Calculated properties

When KLaTi2O6 (space group #121) is calculated with PBEsol, the unit cell volume (20 atoms) is 234.3 Å³.
When TaCu3 (space group Pm-3m) is calculated with rev-vdW-DF2, the unit cell volume is 54.69 Å³ and the number of atoms in the cell is 4.
When WSi (space group #198) is calculated with LDA, the unit cell volume (8 atoms) is 112.0 Å³ and the volume per atom is 14.01 Å³.
When LiRhSe2 (space group #166) is calculated with PBEsol, the unit cell volume (hexagonal axes, 12 atoms) is 216.1 Å³ and the volume per atom is 18.01 Å³.
We ran PBEsol on rock-salt silver bromide (space group #225) and found that its unit cell volume is 184.1 Å³, its number of atoms in the cell is 8 and its volume per atom is 23.02 Å³.
We ran MACE-MPA-0 (machine-learned potential) on GeS (space group R3m) and found that its unit cell volume (hexagonal axes, Z = 3) is 126.0 Å³.
We ran r2SCAN+rVV10 on AgBiOSe (space group #129) and found that its unit cell volume (Z = 2) is 149.9 Å³.
When SnWO5 (space group #107) is calculated with PBEsol, the unit cell volume is 259.4 Å³, the number of formula units Z is 2 and the volume per atom is 18.53 Å³.
We ran r2SCAN on Ag2TeS3 (space group #9) and found that its unit cell volume is 567.6 Å³, its number of formula units Z is 4 and its volume per atom is 23.65 Å³.
We ran r2SCAN on BaRh (space group P63/mmc) and found that its unit cell volume is 119.8 Å³ and its number of atoms in the cell is 4.
When Ca2HfNbN4 (space group P2/m) is calculated with PBEsol, the unit cell volume is 97.98 Å³, the number of formula units Z is 1 and the volume per atom is 12.25 Å³.
We ran r2SCAN on Mg3Pd4Al7 (space group #12) and found that its unit cell volume is 474.9 Å³, its number of formula units Z is 2 and its volume per atom is 16.96 Å³.